DFT (r2SCAN) gives aluminum substituting for niobium in niobium pentoxide (#2) (1 in 8) a total magnetic moment per cell of 2 Bohr magnetons and a largest local spin magnetic moment μ_spin of 1.105 Bohr magnetons.
r2SCAN+D3(BJ) predicts that Ca substituting for Mo in 2H-MoSe2 (P63/mmc) (5.56% Ca) (remark: doubtful: the moment doesn't fit the electron count, so bands are partly filled on this k-mesh) has a total magnetic moment per cell of 1.893 Bohr magnetons and a largest local spin magnetic moment μ_spin of 0.246 Bohr magnetons.
DFT (r2SCAN) gives a neutral Sb vacancy (site 5 of 6) in InAl5Sb6 (Pm) (24-atom cell) (remark: doubtful) a total magnetic moment per cell of 0.332 Bohr magnetons and a largest local spin magnetic moment μ_spin of 0.029 Bohr magnetons.
GAM predicts that Au substituting for Ti in tetragonal SrTiO3 (I4/mcm) (1 in 8) (remark: doubtful) has a total magnetic moment per cell of 0.112 Bohr magnetons and a largest local spin magnetic moment μ_spin of 0.041 Bohr magnetons.
DFT (PBEsol) predicts that lead substituting for aluminum (site 1 of 2) in Ga2Al3N5 (#119) (1 in 15) has a total magnetic moment per cell of 0.926 Bohr magnetons and a largest local spin magnetic moment μ_spin of 0.143 Bohr magnetons.
SOGGA11 predicts that niobium substituting for tin in Sr2SnF8 (#12) (1 in 4) has a total magnetic moment per cell of 1 Bohr magnetons and a largest local spin magnetic moment μ_spin of 0.792 Bohr magnetons.
DFT (PBEsol) gives a neutral tellurium vacancy defect in CsLaTe2 (#194) (32-atom cell) (remark: doubtful: the moment doesn't fit the electron count, so bands are partly filled on this k-mesh) a total magnetic moment per cell of 1.333 Bohr magnetons and a largest local spin magnetic moment μ_spin of 0.103 Bohr magnetons.
DFT (PBEsol) predicts that phosphorus substituting for zinc in kesterite copper zinc germanium sulfide (1 in 5) has a total magnetic moment per cell of 1 Bohr magnetons and a largest local spin magnetic moment μ_spin of 0.231 Bohr magnetons.
WC predicts that As substituting for Mg in bridgmanite (MgSiO3) (Pnma) (1 in 8) has a total magnetic moment per cell of 1 Bohr magnetons and a largest local spin magnetic moment μ_spin of 0.199 Bohr magnetons.
r2SCAN+rVV10 predicts that gold substituting for magnesium in MgZn2WN4 (#121) (1 in 5) has a total magnetic moment per cell of 1 Bohr magnetons and a largest local spin magnetic moment μ_spin of 0.306 Bohr magnetons.
DFT (r2SCAN) predicts that antimony substituting for selenium (site 2 of 2) in Cu2Al2SSe3 (#5) (1 in 18) has a total magnetic moment per cell of 1 Bohr magnetons and a largest local spin magnetic moment μ_spin of 0.176 Bohr magnetons.
AM05 gives germanium substituting for vanadium in scheelite-type yttrium orthovanadate (25% Ge) a total magnetic moment per cell of 1 Bohr magnetons and a largest local spin magnetic moment μ_spin of 0.132 Bohr magnetons.
SOGGA11-X predicts that Si substituting for As (site 1 of 2) in Cd2Ge2PAs3 (C2) (1 in 12) has a total magnetic moment per cell of 0.999 Bohr magnetons and a largest local spin magnetic moment μ_spin of 0.191 Bohr magnetons.
DFT (PBEsol) gives ruthenium substituting for gallium in chalcopyrite copper gallium diselenide (#122) (1 in 8) a total magnetic moment per cell of 0.985 Bohr magnetons and a largest local spin magnetic moment μ_spin of 0.550 Bohr magnetons.
DFT (r2SCAN) predicts that a neutral silver-on-gallium antisite (site 1 of 2) in NaAgGa2S4 (#82) (32-atom cell) has a total magnetic moment per cell of 1.998 Bohr magnetons and a largest local spin magnetic moment μ_spin of 0.267 Bohr magnetons.
DFT (LDA) predicts that neutral lithium at an interstitial site in In3GaAl4N8 (#156) (48-atom cell) (remark: doubtful) has a total magnetic moment per cell of 0.124 Bohr magnetons and a largest local spin magnetic moment μ_spin of 0.008 Bohr magnetons.